Computed values

trigonal hafnium ditelluride (0001)/half-Heusler LiAlSi(110) interface
functional: r²SCAN+rVV10
remark: this method failed a lab check: work of separation
work of separation: 0.35 J/m²

anti-K2NiF4-type Ca₄Bi₂O(001)/orthorhombic dicalcium germanide (100) interface
functional: r²SCAN+rVV10
work of separation: 1.03 J/m²
shortest interatomic distance across the interface: 3.00 Å
interface dipole: 1.59 eV

P63/mmc Ti3AlC2(0001) on P63/mmc MoS2(0001)
functional: r²SCAN+rVV10
remark: this method failed a lab check: work of separation
work of separation: 2.99 J/m²

R-3m GeSb2Te4(0001) on Cmcm NaAlF4(010)
functional: r²SCAN+rVV10
work of separation: 0.22 J/m²
shortest interatomic distance across the interface: 3.30 Å
interface dipole: 0.34 eV

Fm-3m TiN(100) on Pm-3n V3Ge(100)
functional: r²SCAN+rVV10
work of separation: 2.68 J/m²
shortest interatomic distance across the interface: 1.92 Å
contact potential difference Φ(TiN) − Φ(V₃Ge): -0.854 eV

orthorhombic Pt₂Ge₃(100)/orthorhombic AlGaN₂(010) [wurtzite (10-10)] interface
functional: r²SCAN+rVV10
remark: this method failed a lab check: work of separation
work of separation: 1.79 J/m²

hexagonal molybdenum disulfide (0001)/hexagonal beryllium oxide (0001)A interface
functional: r²SCAN+rVV10
work of separation: 0.397 J/m²
shortest interatomic distance across the interface: 3.03 Å
interface dipole: -0.0406 eV

CsCl-type HoRh(110)/cubic sodium chloride (110) interface
functional: r²SCAN+rVV10
remark: this method failed a lab check: work of separation
work of separation: 0.670 J/m²

B2 NdZn(111)/hexagonal Ti₂AlC(0001) interface
functional: r²SCAN+rVV10
work of separation: 3.01 J/m²
shortest interatomic distance across the interface: 2.73 Å
contact potential difference Φ(NdZn) − Φ(Ti₂AlC): -1.21 eV

P63/mmc InGaO3(0001) on P42/mnm MgF2(101)
functional: r²SCAN+rVV10
work of separation: 0.83 J/m²
shortest interatomic distance across the interface: 1.91 Å
interface dipole: -0.42 eV

cubic ruthenium monosilicide (100)/cubic ruthenium ditelluride (100) interface
functional: r²SCAN+rVV10
work of separation: 2.02 J/m²
shortest interatomic distance across the interface: 2.49 Å
interface dipole: 0.0993 eV

hexagonal tungsten disulfide (0001)/cubic potassium magnesium fluoride (100) interface
functional: r²SCAN+rVV10
work of separation: 0.36 J/m²
shortest interatomic distance across the interface: 2.90 Å
interface dipole: -0.34 eV

cubic zirconium nitride (100)/trigonal Sb₂Te(0001) interface
functional: r²SCAN+rVV10
work of separation: 0.954 J/m²
shortest interatomic distance across the interface: 3.01 Å
contact potential difference Φ(ZrN) − Φ(Sb₂Te): -2.13 eV

trigonal CaMg₂Bi₂(0001)/cubic barium stannate (110) interface
functional: r²SCAN+rVV10
work of separation: 1.31 J/m²
shortest interatomic distance across the interface: 1.90 Å

rhombohedral copper aluminum oxide (011̄2)/cubic lead sulfide (100) interface
functional: r²SCAN+rVV10
work of separation: 0.674 J/m²
shortest interatomic distance across the interface: 2.69 Å
interface dipole: 0.488 eV

P6/mmm CoSn(10-10) on P-4m2 AlGaAs2(001) [zincblende (100)]
functional: r²SCAN+rVV10
remark: this method failed a lab check: work of separation
work of separation: 1.60 J/m²

orthorhombic RuGa₂(010)/hexagonal cadmium selenide (101̄0) interface
functional: r²SCAN+rVV10
work of separation: 1.37 J/m²
shortest interatomic distance across the interface: 2.58 Å
interface dipole: -0.0208 eV

Fm-3m Au(111) on Ama2 Sr2GeSe4(010), fit 3
functional: r²SCAN+rVV10
remark: this method failed a lab check: work of separation
work of separation: 0.688 J/m²

monoclinic Bi₂Se₃O₁₀(111̄)/chalcopyrite silver aluminum telluride (110) interface
functional: r²SCAN+rVV10
work of separation: 0.52 J/m²
shortest interatomic distance across the interface: 1.79 Å

silica(100) (I4̄2d)/cubic magnesium sulfide (100) interface
functional: r²SCAN+rVV10
work of separation: 0.419 J/m²
shortest interatomic distance across the interface: 1.91 Å
interface dipole: 0.771 eV

monoclinic CuAl(001)/cubic lead sulfide (100) interface
functional: r²SCAN+rVV10
remark: this method failed a lab check: work of separation
work of separation: 1.22 J/m²

cubic indium phosphide (110)/hexagonal indium nitride (112̄0) interface
functional: r²SCAN+rVV10
work of separation: 1.19 J/m²
shortest interatomic distance across the interface: 1.73 Å
interface dipole: 0.44 eV

2L-KC₂H₃O₃
functional: r²SCAN+rVV10
work of separation: 0.210 J/m²
tangential interface stiffness (Kt): 18.4 GPa/nm
interlayer gap between outermost atomic planes: 0.422 Å

tetragonal Hf₃Ge₂(100)/cubic strontium oxide (100) interface
functional: r²SCAN+rVV10
remark: this method failed a lab check: work of separation
work of separation: 2.03 J/m²